Calculated properties

crystal, space group, theory, isochoric specific heat at 298 K [J/(g K)]
CuMg2AlSe4, I-42m, r2SCAN meta-GGA, 0.403